DFT results

When B1 Ba1 La1 S4 (space group C2/m) is calculated with SCAN (remark: doubtful: it includes the strain energy of another functional's geometry), the ΔEf is -1.9 eV atom⁻¹.
When Ge1 Hf3 N2 (space group P6_3/mmc) is calculated with r²SCAN, the ΔEf is -1.4 eV atom⁻¹.
We ran r²SCAN on Cu1 In1 Pd1 (space group I4mm) and found that its ΔEf is -0.3 eV atom⁻¹.
We ran TPSS on Rh2CdIn3 (space group Fmmm) (remark: doubtful: it includes the strain energy of another functional's geometry) and found that its ΔEf is -0.3 eV atom⁻¹.